Calculated properties

According to r2SCAN meta-GGA, Ag<sub>3</sub>Ba<sub>2</sub>Ga<sub>4</sub>In in P-4m2 has a density of states at the Fermi energy of 0.50 per eV per atom.
At the r2SCAN+rVV10 with HSE06 band edges level, a Te antisite on the Pb site (TePb) in PbSnTe<sub>2</sub> in R3m (defect formation energy minimized over growth conditions) (remark: further charges may be stable) shows a formation energy for E<sub>F</sub> in the middle of the band gap of 0.08 eV.
At the r2SCAN meta-GGA level, GaO<sub>6</sub>RhZn<sub>3</sub> in R3m shows a square root of the c-axis mean-square displacement (MSD) of O at 298 K of 0.077 Å and a root-mean-square displacement of oxygen perpendicular to the c axis at 298 K of 0.075 Å.
According to HSE06 hybrid DFT, Cu<sub>3</sub>Li in Pm-3m ([110], [001] shear strain component = +1.2%) has a calculated band gap E<sub>g</sub> of 0.00 eV.
At the r2SCAN meta-GGA level, Cu<sub>2</sub>RuTi<sub>3</sub> in P4/mmm shows an interband contribution to ε<sub>2</sub> at 3 eV of 18 and an interband contribution to ε<sub>2</sub> at 5 eV of 13.
At the r2SCAN+SOC level, AuIn<sub>2</sub>Ni<sub>2</sub> in P3m1 (external pressure of 4 GPa) shows a DOS near E<sub>F</sub> (about ±0.2 eV) of 0.487 states/eV per atom.
According to HSE06 hybrid DFT, Al on Hf's site next to Sc on Hf's site in HfO2 in Pca21 (remark: the host may rearrange around Al_Hf–Sc_Hf(0)) has a binding energy E<sub>b</sub> (isolated defects minus complex) for neutral defects of 1.30 eV.
According to r2SCAN meta-GGA, As<sub>4</sub>BeSn<sub>2</sub>Zn in I-42m (T/K = 600) has an intragranular κ<sub>lat</sub> along the a axis (grain size 100 nm) of 5.1 W/mK, a lattice thermal conductivity κ<sub>L</sub> of an individual 100 nm crystallite along the b axis of 5.1 W/mK and a κ<sub>L</sub> ∥ c (within one 100 nm grain) of 3.4 W/mK.
According to r2SCAN+rVV10, FeVTe4 in Pmn21 has a vertical distance between the top and bottom atoms of a layer of 3.74 Å, a lattice strain on going from bulk to free-standing monolayer of -1.5 %, an interlayer spacing in the crystal of 6.52 Å and a minimum interatomic separation between neighbouring layers of 3.75 Å.
At the r2SCAN with HSE06 band edges level, a Cr dopant on an Y site (CrY) in O<sub>2</sub>RbY in R-3m (defect formation energy minimized over growth conditions) shows an energy of formation for net charge +3 with the electron chemical potential at the VBM of -3.05 eV, an energy of formation for net charge +2 with the electron chemical potential at the VBM of -2.13 eV, an energy of formation for net charge +1 with the electron chemical potential at the VBM of -0.74 eV, an energy of formation for net charge 0 with the electron chemical potential at the VBM of 1.16 eV and an energy of formation for net charge -1 with the electron chemical potential at the VBM of 5.45 eV.
According to r2SCAN meta-GGA, Ti4Mo in I4/m has a Mo NQCC (absolute value) of 1.70 MHz and a position of the highest-frequency peak in the molybdenum NQR spectrum of 0.491 MHz.
At the r2SCAN+D3(BJ)-ATM level, the (001) surface plane of VOF (vanadium(III) oxyfluoride) in P4<sub>1</sub>2<sub>1</sub>2 (film thickness 4.6 Å) shows a magnetic moment per atom of 0.67 μB/atom.
At the r2SCAN shifted to the HSE06 gap level, O<sub>6</sub>PdSe<sub>2</sub> in P2<sub>1</sub>/c shows a n(0) of 2.27, a high-frequency dielectric constant of 5.16, an index of refraction n for 589 nm light of 2.43, a long-wavelength Δn of 0.150, a birefringence at 589 nm of 0.188 and a ν<sub>d</sub> of 9.0.
At the r2SCAN with HSE06 band edges level, an Al dopant on a Mg site (AlMg) in ordered Mg<sub>0.25</sub>Zn<sub>0.75</sub>S in I-42m shows a trap level E<sub>t</sub> − E<sub>v</sub> (+/0) of 3.57 eV and a trap depth E<sub>c</sub> − E<sub>t</sub> (+/0) of 0.05 eV.
At the r2SCAN meta-GGA level, Au<sub>2</sub>BaGa in Pmmn shows a maximum ρλ over the transport axes of 129 ×10⁻¹⁶ Ω m².
According to TASK, Al<sub>2</sub>GaN<sub>4</sub>Sc in P3m1 (external pressure of 1.5 GPa) has a calculated lowest direct bandgap of 4.148 eV.
When SrF2 (Fm-3m) is measured, the density is 4.24 g/cm³ (293 K) and the cohesive energy is 368.3 kcal/mol, or 5.324 eV per atom. According to r2SCAN meta-GGA, fluorite-type strontium fluoride has a density ρ of 4.30 g/cc, an E<sub>hull</sub> (compound itself excluded from the hull) of -872 meV/atom and a cohesion energy of 5.42 eV/atom.
According to r2SCAN meta-GGA, BaAuGaGe2 in I-4m2 has an unscreened free-electron (Drude) plasma energy of 3.90 eV, a smallest principal Drude plasma energy ħω_p of 3.58 eV, a lowest plasmon energy ħω_pl of 12.58 eV, a solar absorptance at zero transmittance of 42 %, a visible light transmittance of a 10 nm film of 20 % and a width of the hyperbolic region of 0.00 eV.
According to r2SCAN meta-GGA, Ca2Ag2Ga in C2/m has an interband contribution to ε<sub>2</sub> at 3 eV of 5.1 and an interband contribution to ε<sub>2</sub> at 5 eV of 4.1.
At the r2SCAN meta-GGA level, Al<sub>2</sub>In<sub>3</sub>N<sub>2</sub>P<sub>3</sub> in R3m (remark: doubtful: differences from other cells or methods may come from unequal k-meshes, smearings or other settings) shows a lowest zone-center optical phonon frequency (negative if imaginary) of 43.15 1/cm.
According to r2SCAN+rVV10, Fd-3m C(110) on P-4m2 CdZnTe2(100) [zincblende (110)] has a shortest distance across the interface of 2.03 Å.
At the r2SCAN meta-GGA level, Zr2Rh5As in Pbam shows a mean Bader effective charge Q<sub>B</sub> of Zr of 1.75 e, a mean Bader effective charge Q<sub>B</sub> of Rh of -0.67 e and a mean Bader effective charge Q<sub>B</sub> of As of -0.17 e.
At the r2SCAN+rVV10 level, amorphous Se<sub>54</sub>Ge<sub>23</sub>Sb<sub>23</sub> (remark: a learned potential made the glass) shows an electronic contribution to the dielectric constant of 10.5 and a total static dielectric constant of 22.3.
According to r2SCAN + spin-orbit coupling, HPRbS<sub>3</sub> in C2/m has a valence-band spin-splitting energy of 0.00 meV, a valence-band spin-splitting coefficient α of 0.00 eV Å, an energy separation of the spin-split conduction bands of 0.00 meV and a spin-splitting coefficient α for conduction electrons of 0.00 eV Å.